Computed values

We ran r2SCAN on SrCuZn11 in C2/m and found that its ratio of absorption cross-section to particle volume for a small sphere suspended in water at wavelengths of 400 to 700 nm is 9.9 μm²/μm³ and its ratio of absorption cross-section to particle volume for a small sphere suspended in water at wavelengths of 700 to 1350 nm is 2.7 μm²/μm³.
When orthorhombic Mg₆InSn₂ in Immm, orthorhombic is calculated with r2SCAN, the ratio of absorption cross-section to particle volume for a small sphere suspended in water at wavelengths of 400 to 700 nm is 6.7 μm²/μm³ and the ratio of absorption cross-section to particle volume for a small sphere suspended in water at wavelengths of 700 to 1350 nm is 2.8 μm²/μm³.
We ran r2SCAN on cubic Y₂RhIr in Fm3̄m, cubic and found that its ratio of absorption cross-section to particle volume for a small sphere suspended in water at wavelengths of 400 to 700 nm is 25 μm²/μm³ and its ratio of absorption cross-section to particle volume for a small sphere suspended in water at wavelengths of 700 to 1350 nm is 4.7 μm²/μm³.
When orthorhombic In₄SnBi in Pmma, orthorhombic is calculated with r2SCAN, the ratio of absorption cross-section to particle volume for a small sphere suspended in water at wavelengths of 400 to 700 nm is 6.2 μm²/μm³ and the ratio of absorption cross-section to particle volume for a small sphere suspended in water at wavelengths of 700 to 1350 nm is 1.8 μm²/μm³.
When hexagonal Hf₂TaB₆ in P6/mmm, hexagonal is calculated with r2SCAN, the ratio of absorption cross-section to particle volume for a small sphere suspended in water at wavelengths of 400 to 700 nm is 17 μm²/μm³ and the ratio of absorption cross-section to particle volume for a small sphere suspended in water at wavelengths of 700 to 1350 nm is 6.0 μm²/μm³.
When CoGaGe in P4/nmm is calculated with r2SCAN, the ratio of absorption cross-section to particle volume for a small sphere suspended in water at wavelengths of 400 to 700 nm is 9.5 μm²/μm³ and the ratio of absorption cross-section to particle volume for a small sphere suspended in water at wavelengths of 700 to 1350 nm is 7.5 μm²/μm³.
We ran r2SCAN on rhombohedral CaAu₄ZnIn₂ in R3̄m, rhombohedral and found that its ratio of absorption cross-section to particle volume for a small sphere suspended in water at wavelengths of 400 to 700 nm is 13 μm²/μm³ and its ratio of absorption cross-section to particle volume for a small sphere suspended in water at wavelengths of 700 to 1350 nm is 3.2 μm²/μm³.
We ran r²SCAN+rVV10 on tetragonal CaInTe₂ in P4/mmm, tetragonal and found that its ratio of absorption cross-section to particle volume for a small sphere suspended in water at wavelengths of 400 to 700 nm is 14 μm²/μm³ and its ratio of absorption cross-section to particle volume for a small sphere suspended in water at wavelengths of 700 to 1350 nm is 14 μm²/μm³.
We ran r2SCAN on tetragonal Nb₂WB₂ in P4/mbm, tetragonal and found that its ratio of absorption cross-section to particle volume for a small sphere suspended in water at wavelengths of 400 to 700 nm is 11 μm²/μm³ and its ratio of absorption cross-section to particle volume for a small sphere suspended in water at wavelengths of 700 to 1350 nm is 4.0 μm²/μm³.
When Li2AuTl in F-43m is calculated with r2SCAN, the ratio of absorption cross-section to particle volume for a small sphere suspended in water at wavelengths of 400 to 700 nm is 46 μm²/μm³ and the ratio of absorption cross-section to particle volume for a small sphere suspended in water at wavelengths of 700 to 1350 nm is 2.7 μm²/μm³.
We ran r²SCAN+rVV10 on orthorhombic Y₄Sb₃S in Cmmm, orthorhombic and found that its ratio of absorption cross-section to particle volume for a small sphere suspended in water at wavelengths of 400 to 700 nm is 12 μm²/μm³ and its ratio of absorption cross-section to particle volume for a small sphere suspended in water at wavelengths of 700 to 1350 nm is 6.7 μm²/μm³.
We ran r2SCAN on tetragonal Sc₆ZnIn in P4/mmm, tetragonal and found that its ratio of absorption cross-section to particle volume for a small sphere suspended in water at wavelengths of 400 to 700 nm is 25 μm²/μm³ and its ratio of absorption cross-section to particle volume for a small sphere suspended in water at wavelengths of 700 to 1350 nm is 5.1 μm²/μm³.
When hexagonal Sc₅CuIn₃ in P6₃/mcm, hexagonal is calculated with r2SCAN, the ratio of absorption cross-section to particle volume for a small sphere suspended in water at wavelengths of 400 to 700 nm is 24 μm²/μm³ and the ratio of absorption cross-section to particle volume for a small sphere suspended in water at wavelengths of 700 to 1350 nm is 6.4 μm²/μm³.
When monoclinic Sc₄SnBiTe₂ in P2/m, monoclinic is calculated with r²SCAN+rVV10, the ratio of absorption cross-section to particle volume for a small sphere suspended in water at wavelengths of 400 to 700 nm is 15 μm²/μm³ and the ratio of absorption cross-section to particle volume for a small sphere suspended in water at wavelengths of 700 to 1350 nm is 6.0 μm²/μm³.
We ran r2SCAN on L12 Fe₃Ga and found that its ratio of absorption cross-section to particle volume for a small sphere suspended in water at wavelengths of 400 to 700 nm is 15 μm²/μm³ and its ratio of absorption cross-section to particle volume for a small sphere suspended in water at wavelengths of 700 to 1350 nm is 2.8 μm²/μm³.
We ran r2SCAN on tetragonal Sc₂RuGe in P4/mmm, tetragonal and found that its ratio of absorption cross-section to particle volume for a small sphere suspended in water at wavelengths of 400 to 700 nm is 14 μm²/μm³ and its ratio of absorption cross-section to particle volume for a small sphere suspended in water at wavelengths of 700 to 1350 nm is 4.4 μm²/μm³.
We ran r2SCAN on hexagonal Hf₄CuSnC₂ in P6̄m2, hexagonal and found that its ratio of absorption cross-section to particle volume for a small sphere suspended in water at wavelengths of 400 to 700 nm is 16 μm²/μm³ and its ratio of absorption cross-section to particle volume for a small sphere suspended in water at wavelengths of 700 to 1350 nm is 6.1 μm²/μm³.
We ran r2SCAN on YbFe2Ge2 in I4/mmm and found that its ratio of absorption cross-section to particle volume for a small sphere suspended in water at wavelengths of 400 to 700 nm is 19 μm²/μm³ and its ratio of absorption cross-section to particle volume for a small sphere suspended in water at wavelengths of 700 to 1350 nm is 7.5 μm²/μm³.
We ran r2SCAN on orthorhombic MgZn₂Ga in Cmcm, orthorhombic and found that its ratio of absorption cross-section to particle volume for a small sphere suspended in water at wavelengths of 400 to 700 nm is 6.2 μm²/μm³ and its ratio of absorption cross-section to particle volume for a small sphere suspended in water at wavelengths of 700 to 1350 nm is 3.0 μm²/μm³.
When tetragonal YPd₇Ge₂ in I4/mmm, tetragonal is calculated with r2SCAN, the ratio of absorption cross-section to particle volume for a small sphere suspended in water at wavelengths of 400 to 700 nm is 14 μm²/μm³ and the ratio of absorption cross-section to particle volume for a small sphere suspended in water at wavelengths of 700 to 1350 nm is 6.1 μm²/μm³.
When orthorhombic Y₂Cu₂Sn₃ in Cmcm, orthorhombic is calculated with r2SCAN, the ratio of absorption cross-section to particle volume for a small sphere suspended in water at wavelengths of 400 to 700 nm is 12 μm²/μm³ and the ratio of absorption cross-section to particle volume for a small sphere suspended in water at wavelengths of 700 to 1350 nm is 4.9 μm²/μm³.
We ran r²SCAN+rVV10 on orthorhombic TaNiSe₅ in Cmcm, orthorhombic and found that its ratio of absorption cross-section to particle volume for a small sphere suspended in water at wavelengths of 400 to 700 nm is 19 μm²/μm³ and its ratio of absorption cross-section to particle volume for a small sphere suspended in water at wavelengths of 700 to 1350 nm is 5.4 μm²/μm³.
We ran r2SCAN on body-centered cubic lithium and found that its ratio of absorption cross-section to particle volume for a small sphere suspended in water at wavelengths of 400 to 700 nm is 144 μm²/μm³ and its ratio of absorption cross-section to particle volume for a small sphere suspended in water at wavelengths of 700 to 1350 nm is 0.69 μm²/μm³.
When NdNiGa2 in Cmmm is calculated with r2SCAN, the ratio of absorption cross-section to particle volume for a small sphere suspended in water at wavelengths of 400 to 700 nm is 21 μm²/μm³ and the ratio of absorption cross-section to particle volume for a small sphere suspended in water at wavelengths of 700 to 1350 nm is 6.9 μm²/μm³.